CaGeNa₂ (Fm-3m)
functional: PET-OMAD-S (machine-learned potential)
volume of the unit cell (Z = 4): 379.9 Å³

TiWN (I41md)
functional: PET-OMat-S (machine-learned potential)
unit cell volume: 147.8 Å³
number of formula units Z: 4